Computed values

Li2NaRbSe2 [P4mm]
functional: r2SCAN+D3(BJ)
unit cell volume (6 atoms): 143.7 Å³

Hg2STe [P-4m2]
functional: PBEsol+D3(BJ)
unit cell volume: 115.0 Å³
number of atoms in the cell: 4

BeSO4 (beryllium sulfate) [I-4]
functional: HSE06+D3
volume of the unit cell: 136.2 Å³
number of formula units Z: 2
volume per atom: 11.35 Å³

GeLaPd [Pnma]
functional: r²SCAN
conventional cell volume (12 atoms): 266.0 Å³
volume per atom: 22.17 Å³

Sr2TiRuO6 [P4/mmm]
functional: vdW-DF-cx
unit-cell volume: 119.1 Å³
number of formula units Z: 1

Y8Si5As [I-4]
functional: r²SCAN
volume of the conventional unit cell: 676.2 Å³
number of formula units Z: 2

Hf2PtSe4Te2 [Cm]
functional: rev-vdW-DF2
unit cell volume (18 atoms): 464.3 Å³
volume per atom: 25.79 Å³

F9K3NaZn2 [P-3m1]
functional: r²SCAN
unit-cell volume: 204.6 Å³
number of atoms in the cell: 15